{"formula": "Cs2LiBiCl6", "sg": "#123", "xc": "PET-OMat-S (machine-learned potential)", "volume of the conventional unit cell [Å³]": 334.8, "number of formula units Z": 1}
{"formula": "AgZrZn2", "sg": "#123", "xc": "r²SCAN", "unit cell volume [Å³]": 67.56, "number of atoms in the cell": 4}
{"formula": "BiNS2Cl6", "sg": "#71", "xc": "rev-vdW-DF2", "cell volume [Å³]": 520.4, "number of formula units Z": 2, "volume per atom [Å³]": 26.02}
{"formula": "theta-Al2Cu", "sg": "#140", "xc": "LDA", "cell volume V [Å³]": 168.7, "number of atoms in the cell": 12}
{"formula": "ZrSi5C2Ge4", "sg": "#8", "xc": "PBE", "unit cell volume [Å³]": 447.0, "number of formula units Z": 2}
{"formula": "Lu6In2O", "sg": "#225", "xc": "PBEsol", "unit cell volume (Z = 4) [Å³]": 805.2}
{"formula": "HgV2O6", "sg": "Pbca", "xc": "r²SCAN", "conventional cell volume (36 atoms) [Å³]": 422.6}
{"formula": "Zr4AuGa3", "sg": "#25", "xc": "r²SCAN", "volume of the conventional unit cell (Z = 1) [Å³]": 157.3, "volume per atom [Å³]": 19.66}
{"formula": "SrPtGa", "sg": "#187", "xc": "PET-OMAD-S (machine-learned potential)", "volume of the conventional unit cell [Å³]": 70.87, "number of atoms in the cell": 3, "volume per atom [Å³]": 23.62}
{"formula": "TiZrIn", "sg": "#194", "xc": "r²SCAN", "unit cell volume [Å³]": 121.8, "number of formula units Z": 2}
{"formula": "TiMo3", "sg": "P4/nmm", "xc": "LDA", "conventional cell volume [Å³]": 120.2, "number of atoms in the cell": 8}
{"formula": "MnP-type ZrTe", "xc": "r²SCAN", "conventional cell volume [Å³]": 198.3, "number of atoms in the cell": 8, "volume per atom [Å³]": 24.78}
{"formula": "CuZr3N", "sg": "#47", "xc": "r²SCAN", "unit-cell volume [Å³]": 86.00, "number of formula units Z": 1}
{"formula": "LaRhSn2", "sg": "#11", "xc": "PET-OMat-S (machine-learned potential)", "unit cell volume [Å³]": 191.8, "number of formula units Z": 2, "volume per atom [Å³]": 23.98}
{"formula": "η-AuSn4", "sg": "#68", "xc": "HSE03+SOC", "cell volume (Z = 4) [Å³]": 507.9}
{"formula": "W2Mo2Se7Te", "sg": "#156", "xc": "GFN1-xTB (tight binding)", "conventional cell volume [Å³]": 230.1, "number of atoms in the cell": 12, "volume per atom [Å³]": 19.18}
{"formula": "B2 TiPt", "sg": "#221", "xc": "PBEsol", "unit-cell volume (Z = 1) [Å³]": 30.92}
{"formula": "Ce4UN5", "sg": "#139", "xc": "r²SCAN", "cell volume V (20 atoms) [Å³]": 319.8}
{"formula": "ZnSnSe2", "sg": "#6", "xc": "MACE-MPA-0 (machine-learned potential)", "unit cell volume (Z = 1) [Å³]": 110.7, "volume per atom [Å³]": 27.66}
{"formula": "TiAlC", "sg": "#129", "xc": "r²SCAN", "cell volume (Z = 2) [Å³]": 73.01}
{"formula": "YCuTe2", "sg": "#62", "xc": "r²SCAN", "volume of the unit cell (16 atoms) [Å³]": 455.2, "volume per atom [Å³]": 28.45}
{"formula": "Ag2SiSeTe2", "sg": "#36", "xc": "HSE06", "cell volume [Å³]": 686.8, "number of formula units Z": 4}
{"formula": "SrMg2As2", "sg": "#139", "xc": "PBE", "unit cell volume (10 atoms) [Å³]": 247.2}
{"formula": "L10 PdZn", "xc": "PBE", "unit cell volume [Å³]": 28.75, "number of atoms in the cell": 2}